Computed values

Sn2MgSb2 [No. 164], no spin
functional: r2SCAN+rVV10
volume per atom: 28.6 Å^3/atom

zirconium pentatelluride (ZrTe5) [No. 8]
functional: r2SCAN+rVV10
shortest Te–Te distance: 2.91 Å
shortest Zr–Te bond length: 2.94 Å

GaScZn3BaO7 [No. 186]
functional: r2SCAN shifted to the HSE06 gap
long-wavelength limit of the optical refractive index n∞: 1.90
high-frequency dielectric constant ε∞: 3.62
index of refraction n for 589 nm light: 1.94
Δn(λ → ∞): 0.002
birefringence Δn at 589 nm: 0.002
Abbe number Vd: 34

Ca4Mn3O10 [Pbca]
functional: r2SCAN+U
G-modulus: 94.3 GPa
Young modulus: 239 GPa
Poisson ratio (ν): 0.27
ρ: 4.37 g/cc
hydrostatic bulk modulus: 172 GPa
universal anisotropy: 0.13

ScAcTeO6 [No. 149]
functional: DFT-PBEsol
CBM effective mass: 0.52 m_0

AuCuZr [No. 107]
functional: DFT-r2SCAN
interband part of Im ε(ω) at a photon energy of 3 eV: 11
interband part of Im ε(ω) at a photon energy of 5 eV: 12

Li7Ge2 [No. 65]
functional: HSE06 + spin-orbit coupling
intrinsic Seebeck coefficient at room temperature with DOS scattering: 2 μV K⁻¹
intrinsic Seebeck coefficient at 600 K with DOS scattering: 6 μV K⁻¹
intrinsic Seebeck coefficient at 900 K with DOS scattering: 8 μV K⁻¹

Ta3TiGe2C2 [No. 156]
functional: DFT-r2SCAN
unscreened intraband plasma energy: 4.60 eV
smallest eigenvalue of the unscreened plasma frequency tensor: 3.66 eV
energy of the lowest plasmon mode: 21.55 eV
solar-weighted absorptance of an optically thick sample: 42 %
T_lum (film thickness 10 nm): 26 %
hyperbolic bandwidth: 0.00 eV

AlGa2Ta [No. 139]
functional: DFT-r2SCAN
Ga NQCC (absolute value): 16.4 MHz
frequency of the uppermost Ga NQR line: 8.21 MHz
Vzz(Al): 4.58 ×10²¹ V/m²
asymmetry parameter η of the Al EFG tensor: 0.00
Al NQCC (absolute value): 16.2 MHz
frequency of the uppermost Al NQR line: 4.87 MHz

ordered Sr0.5Ca0.5Ni2Sn [No. 187]
functional: DFT-r2SCAN
bulk elastic modulus: 69 GPa

BaPt2BiSb [P21/m]
functional: r2SCAN+rVV10
Ba 5p electron count per atom (filled states): 6.0
normalized first moment of the occupied Ba 5p projected density of states about EF: -13.62 eV
Pt 5d electron count per atom (filled states): 9.2
normalized first moment of the occupied Pt 5d projected density of states about EF: -3.30 eV
Bi 6s electron count per atom (filled states): 1.8
normalized first moment of the occupied Bi 6s projected density of states about EF: -11.34 eV

Al12MgSc3 [No. 123]
functional: DFT-r2SCAN
electronic DOS at the Fermi energy: 0.33 per eV per atom